Computed values

crystal, space group, system, method, remark, result
ZnAl2Te3Se, P1, -, r²SCAN+rVV10 and r²SCAN, -, position of the strongest Raman peak 107 1/cm; area percentage of the strongest Raman peak 37; Raman scattering efficiency S of the strongest mode 2000 ×10⁻⁹ per cm per sr; Raman efficiency summed over all modes 5600 ×10⁻⁹ per cm per sr; average electronic permittivity εel 7.00
CuAuSi2, P2/m, -, DFT (r2SCAN), -, electric field gradient (EFG) Vzz at copper nuclei 5.93 ×10²¹ V/m²; η of the EFG at Cu 0.43; magnitude of e²qQ/h at the Cu site 31.5 MHz; position of the highest-frequency peak in the copper NQR spectrum 16.2 MHz; electric field gradient (EFG) Vzz at silicon nuclei 2.64 ×10²¹ V/m²; η of the EFG at Si 0.72
SrPd4Bi2, P42/mnm, -, DFT (r2SCAN), -, nearest-neighbour bond length d(Pd–Bi) 2.76 Å; nearest-neighbour bond length d(Sr–Bi) 3.32 Å
Cu8Au2Ge, C2/m, -, DFT (r2SCAN), -, electric field gradient (EFG) Vzz at germanium nuclei 5.09 ×10²¹ V/m²; η of the EFG at Ge 0.40; magnitude of e²qQ/h at the Ge site 24.1 MHz; position of the highest-frequency peak in the germanium NQR spectrum 3.97 MHz
Hf2CSi, Pmn21, -, DFT-PBEsol, -, volume 15.5 Å³ per atom
non-crystalline 52SiO2–48GeO2 (mol%), -, -, r²SCAN+rVV10, a learned potential made the glass, gravimetric density 2.854 g/cm³; Young's modulus (Y) 53.880 GPa; ⟨CN_cation⟩ 4.015; mean bond length 1.683 Å; energy of formation ΔEf -2.349 eV/atom
V5Fe4P4, I4/m, -, DFT (r2SCAN), -, μ0M 0.87 T; spin polarization P at the Fermi energy -50 %
C12H10N2O5Pb, Cc, -, r²SCAN+rVV10, -, E_hull 186 meV/atom; cohesive energy per atom 5.15 eV/atom; volumetric mass density 2.45 g/cm³; DFT+SOC formation energy -0.376 eV/atom
Rb3Bi5Cu2S10, Pnnm, -, r²SCAN+rVV10, -, elastic stiffness constant C11 61.4 GPa; elastic stiffness constant C12 20.9 GPa; elastic stiffness constant C13 30.5 GPa; elastic stiffness constant C22 60.4 GPa; elastic stiffness constant C23 18.6 GPa; elastic stiffness constant C33 88.6 GPa
Ca6ThTe8, Fm-3m, -, r²SCAN+rVV10, -, E_hull 21 meV/atom; cohesive energy per atom 4.45 eV/atom; volumetric mass density 4.86 g/cm³; DFT+SOC formation energy -1.799 eV/atom
Cs2PdPt2Se4, Fmmm, -, DFT-PBEsol, -, formation energy from the elements -0.72 eV/atom
Ag2S, Cmcm, -, r²SCAN+rVV10, -, modulus of rigidity (G) 10 GPa; Young's modulus (Y) 29 GPa
AgSc(TeO3)2, P-3, -, DFT (r2SCAN), -, formation energy from the elements -1.58 eV/atom
RbAcSnS4, P21/m, -, r²SCAN+rVV10, -, conduction-band density-of-states effective mass 0.99 mₑ; CB effective density of states at 300 K 2.5e+19 cm⁻³; energy distance from the lowest conduction band to the next 0.10 eV; mh* 0.75 mₑ; DOS effective mass m*_DOS (holes) 2.0 mₑ; effective density of states in the valence band at 300 K 6.9e+19 cm⁻³
Sr2MgPt3Sn4, P-4m2, -, DFT (r2SCAN), -, density of states at the Fermi level 0.44 per eV per atom
BiSbSTe2, Imm2, -, SevenNet-l3i5 (machine-learned potential), -, frequency of the lowest Γ-point optical mode (negative values denote imaginary frequencies) -55.91 1/cm
K3Pb4Cl12, Im-3, -, r²SCAN+rVV10, -, magnetization M 0.00 μB per atom
La2AlSb4, P-4m2, -, r²SCAN+rVV10, -, product of resistivity and electron mean free path along the least favourable axis 171 ×10⁻¹⁶ Ω m²
TlMgYCl6, P312, -, DFT (LDA), -, formation energy from the elements -2.03 eV/atom
Cu2ZnSiS4, Pmn21, -, "derived from AMSET without the carriers' screening of phonons (r²SCAN's bands fitted to HSE06's, with spin-orbit coupling), and from the phonons' Boltzmann equation (r²SCAN)", -, p-type zT_max at 600 K with κ_lat extrapolated from 300 K 0.121
SnGe5C2, R3m, -, DFT (r2SCAN), -, frequency of the lowest Γ-point optical mode (negative values denote imaginary frequencies) 53.22 1/cm
Ca3La2Sb3O14, C2/m, -, DFT (r2SCAN), the magnetic order is undecided, "largest atomic magnetic moment 0.20 Bohr magnetons; μ0M 0.04 T; spin polarization ratio at the Fermi energy (absolute value) 96 %; lowest energy among non-FM spin configurations, referenced to FM 1 meV per magnetic atom"
BaTa2N4, Cc, -, DFT (r2SCAN), -, modulus of rigidity (G) 19.3 GPa; Young's modulus (Y) 49.3 GPa; Poisson ratio 0.28; volumetric mass density 6.80 g/cm³; B 30.8 GPa; universal anisotropy 3.2
Na3CaBiO5, C2/m, -, r²SCAN+rVV10, -, volume 12.8 Å³ per atom
PdSe2, Pa-3, -, DFT-PBEsol, -, formation energy from the elements -0.30 eV/atom
LuV2O6, P-1, -, hybrid DFT (HSE06), -, "largest atomic magnetic moment 0.72 Bohr magnetons; μ0M 0.00 T; lowest energy among non-FM spin configurations, referenced to FM -5.3 meV per magnetic atom"
Na2LaInTe4, P2/m, -, M05-2X, -, calculated energy gap 2.84 eV
CaAg2Al2, P4/nmm, -, DFT-PBEsol, -, volume 20.2 Å³ per atom
VSiO4, I41/amd, -, DFT (r2SCAN), -, volume 9.5 Å³ per atom
BaCaMnTe3, Cmcm, "arsenic replacing tellurium (As_{Te}) (6-fold site), 1-in-18 replacement", DFT (r2SCAN), not the ground state, ΔE_sub 1.38 eV
Ba3Sc4O9, R-3, biaxially strained by +4.5% in the (11-20) plane, r²SCAN+rVV10, -, strain energy 46.95 meV/atom; average of the two in-plane principal stresses (tension taken as positive) 10.90 GPa
SnGe2, Imm2, -, DFT (r2SCAN), -, volumetric mass density 5.47 g/cm³; ΔE vs. competing phases 38 meV/atom; cohesive energy per atom 3.64 eV/atom; density of states at the Fermi level 0.01 per eV per atom